Simulation summary

Formula	Space group	Functional	Volume [A^3/atom]
VAmLiF6	P-31c, #163	r2SCAN+U	13